DFT results

We ran HSE on RhNaF₆ in C2/m and found that its calculated band gap Eg is 1.89 eV.
When CrMn₃O₈ in P6₃mc (at 600 kelvin) is calculated with r2SCAN+U, the frequency below which phonons contribute 50% of κL in 100 nm grains is 103 cm-1 and the frequency below which phonons contribute 90% of κL in 100 nm grains is 254 cm-1.